DFT results

Q: What does r2SCAN meta-GGA give for tetragonal ScZr4Zn (P4/mmm)?
A: The formation enthalpy is -0.07 eV per atom.